Simulation summary

r²SCAN gives CrGa2Ti6 (P-62m, no. 189) a density of states at the Fermi level of 0.62 per eV per atom.

r2SCAN+rVV10 predicts that AuSb3 (R-3m) has a density of states at the Fermi level of 0.45 per eV per atom.

r²SCAN gives Au2Pd4Ti3 (P-1, no. 2) a density of states at the Fermi level of 0.52 per eV per atom.

r2SCAN+rVV10 gives HgIn6Te4 (P-1, no. 2) a density of states at the Fermi level of 0.31 per eV per atom.

r²SCAN gives Pt2Zr3 (P4/mbm, no. 127) a density of states at the Fermi level of 0.97 per eV per atom.

r²SCAN predicts that HfMgPt4Si2 (Amm2, no. 38) has a density of states at the Fermi level of 0.22 per eV per atom.

r2SCAN+U predicts that Ba5Ti4MoO15 (Cmmm) has a density of states at the Fermi level of 0.029 per eV per atom.

r²SCAN gives Al2O8Si2Yb (P-3c1, no. 165) a density of states at the Fermi level of 0.14 per eV per atom.

r²SCAN gives AgGa4In (C2/m, no. 12) a density of states at the Fermi level of 0.36 per eV per atom.

r²SCAN predicts that Ag2LaZn10 (Fmmm, no. 69) has a density of states at the Fermi level of 0.33 per eV per atom.

r2SCAN+rVV10 gives La6Sb3As2Se (C2/m) a density of states at the Fermi level of 0.22 per eV per atom.

r²SCAN predicts that CrPd6Ta (P4/mmm, no. 123) has a density of states at the Fermi level of 0.39 per eV per atom.